First-principles data

We ran r2SCAN+rVV10 with HSE06 band edges on a Ba substitutional on Cs (Ba_Cs) in Cs2RbGe2Br7 (C2/m) (in equilibrium with the phases into which the crystal would decompose) (remark: further charges may be stable) and found that its formation energy with Fermi level in mid gap is 1.33 eV.

When N on Te's site in BaYAgTe3 (Cmcm) (site 4c at 0 0.08 0.25, in the growth that favours it most) is calculated with r2SCAN+rVV10 with HSE06 band edges, the formation energy with Fermi level in mid gap is 2.31 eV.

We ran r2SCAN with HSE06 band edges on O vacancy in SbO2F (Cc) (site 4a at 0.07 0.08 0.75, in equilibrium with the phases into which the crystal would decompose) (remark: further charges may be stable) and found that its formation energy with Fermi level in mid gap is 1.49 eV.

When a Zr-on-Si antisite defect (Zr_Si) in zircon-type ZrSiO4 (in the growth that favours it most) is calculated with r2SCAN with HSE06 band edges, the formation energy with Fermi level in mid gap is 2.97 eV.

We ran r2SCAN with HSE06 band edges on a Ni substitutional on Zr (Ni_Zr) in Zr3O3N2 (Cmcm) (site 4c at 0 0.19 0.25, in the growth that favours it most) and found that its formation energy with Fermi level in mid gap is 4.76 eV.

We ran r2SCAN with HSE06 band edges on a Ca substitutional on Na (Ca_Na) in Na2PtH6 (Fm-3m) (in equilibrium with the phases into which the crystal would decompose) and found that its formation energy with Fermi level in mid gap is -1.18 eV.

When an In-on-Zn antisite defect (In_Zn) in stannite CuZn2InS4 (I-42m) (in the growth that favours it most) is calculated with r2SCAN with HSE06 band edges, the formation energy with Fermi level in mid gap is 0.11 eV.

We ran r2SCAN with HSE06 band edges on a Sn substitutional on In (Sn_In) in ZnInGaO4 (R3m) (in the growth that favours it most) (remark: further charges may be stable) and found that its formation energy with Fermi level in mid gap is -1.30 eV.

We ran r2SCAN with HSE06 band edges on F on O's site in Ba6SrZr(BO3)6 (R-3) (site 18f at 0.04 0.87 0.16, in the growth that favours it most) (remark: further charges may be stable) and found that its formation energy with Fermi level in mid gap is 0.50 eV.

When a Si substitutional on P (Si_P) in CoP2 (P21/c) (site 4e at 0.34 0.63 0.13, in the growth that favours it most) is calculated with r2SCAN with HSE06 band edges, the formation energy with Fermi level in mid gap is 0.91 eV.

We ran r2SCAN with HSE06 band edges on a missing La atom (v_La) in La3BiO6 (R-3) (in the growth that favours it most) (remark: further charges may be stable) and found that its formation energy with Fermi level in mid gap is -1.65 eV.

We ran r2SCAN with HSE06 band edges on a missing B atom (v_B) in BaZr(BO3)2 (R-3) (in the growth that favours it most) and found that its formation energy with Fermi level in mid gap is 2.30 eV.

We ran r2SCAN with HSE06 band edges on Cl on O's site in Sr2GeO4 (P21/c) (site 4e at 0.14 0.17 0.14, in the growth that favours it most) and found that its formation energy with Fermi level in mid gap is 1.24 eV.

We ran r2SCAN+rVV10 with HSE06 band edges on S vacancy in kermesite (Sb2OS2) (P-1) (site 2i at 0.49 0.31 0.2, in the growth that favours it most) (remark: further charges may be stable) and found that its formation energy with Fermi level in mid gap is 1.06 eV.

When a Mg substitutional on Ga (Mg_Ga) in Cu2GaAlSe4 (I-42m) (in the growth that favours it most) is calculated with r2SCAN with HSE06 band edges (remark: further charges may be stable), the formation energy with Fermi level in mid gap is 0.00 eV.

We ran r2SCAN+rVV10 with HSE06 band edges on In on Cd's site in BeCdSn2As4 (I-4) (in the growth that favours it most) (remark: further charges may be stable) and found that its formation energy with Fermi level in mid gap is 0.00 eV.

We ran r2SCAN+rVV10 with HSE06 band edges on a Mg-on-Sn antisite defect (Mg_Sn) in Mg2SnSiAs4 (I-4) (in the growth that favours it most) (remark: further charges may be stable) and found that its formation energy with Fermi level in mid gap is 1.20 eV.

When a N substitutional on S (N_S) in SrCa5S6 (C2/m) (site 8j at 0.24 0.33 0.75, in the growth that favours it most) is calculated with r2SCAN with HSE06 band edges, the formation energy with Fermi level in mid gap is 1.37 eV.

We ran r2SCAN+rVV10 with HSE06 band edges on a Cu substitutional on Be (Cu_Be) in alpha-BeI2 (Ibam) (in equilibrium with the phases into which the crystal would decompose) and found that its formation energy with Fermi level in mid gap is 1.52 eV.

We ran r2SCAN with HSE06 band edges on an Ag-on-Y antisite defect (Ag_Y) in YAgSe2 (P212121) (in the growth that favours it most) (remark: further charges may be stable) and found that its formation energy with Fermi level in mid gap is -0.11 eV.

When F on Se's site in NaDySe2 (R-3m) (in the growth that favours it most) is calculated with r2SCAN+rVV10 with HSE06 band edges, the formation energy with Fermi level in mid gap is -0.05 eV.

We ran r2SCAN with HSE06 band edges on Mg on Cu's site in stannite Cu2CdGeSe4 (I-42m) (in the growth that favours it most) (remark: further charges may be stable) and found that its formation energy with Fermi level in mid gap is 0.37 eV.

When Se vacancy in wurtzite CdSe (P63mc) (in the growth that favours it most) is calculated with r2SCAN+rVV10 with HSE06 band edges (remark: further charges may be stable), the formation energy with Fermi level in mid gap is 1.25 eV.

We ran r2SCAN+rVV10 with HSE06 band edges on a S substitutional on P (S_P) in Ba2In5P5 (Pnma) (site 4c at 0.38 0.25 0.51, in the growth that favours it most) and found that its formation energy with Fermi level in mid gap is 1.09 eV.

When an Al-on-Ga antisite defect (Al_Ga) in luzonite Ga0.75Al0.25As (P-43m) (in the growth that favours it most) is calculated with r2SCAN with HSE06 band edges, the formation energy with Fermi level in mid gap is 0.02 eV.

We ran r2SCAN with HSE06 band edges on a native Ge interstitial (Ge_i) in scheelite-type HfGeO4 (in the growth that favours it most) (remark: further charges may be stable) and found that its formation energy with Fermi level in mid gap is 5.25 eV.

We ran r2SCAN with HSE06 band edges on antisite Sn on the Tb sublattice in CuS7SnTb3 (P6_3, no. 173) (growth conditions giving the lowest defect formation energy) and found that its formation energy with Fermi level in mid gap is 0.57 eV.

When a Sn substitutional on Sb (Sn_Sb) in half-Heusler YPtSb (in the growth that favours it most) is calculated with r2SCAN with HSE06 band edges (remark: Its formation energy is below zero at every Fermi level, so either the crystal takes up this defect in bulk, or a competing phase that would limit it isn't listed), the formation energy with Fermi level in mid gap is -0.51 eV.

We ran r2SCAN+rVV10 with HSE06 band edges on a C substitutional on N (C_N) in h-BN (P63/mmc) (in the growth that favours it most) (remark: further charges may be stable) and found that its formation energy with Fermi level in mid gap is 1.56 eV.

We ran r2SCAN with HSE06 band edges on a Mg substitutional on Bi (Mg_Bi) in Bi2O3 (P21/c) (site 4e at 0.07 0.13 0.16, in the growth that favours it most) (remark: further charges may be stable) and found that its formation energy with Fermi level in mid gap is 0.82 eV.

We ran r2SCAN with HSE06 band edges on a missing La atom (v_La) in LaCuOSe (P4/nmm) (in the growth that favours it most) (remark: further charges may be stable) and found that its formation energy with Fermi level in mid gap is -0.43 eV.

When a N substitutional on Sn (N_Sn) in Sr2Sn (Pnma) (in the growth that favours it most) is calculated with r2SCAN with HSE06 band edges, the formation energy with Fermi level in mid gap is 1.19 eV.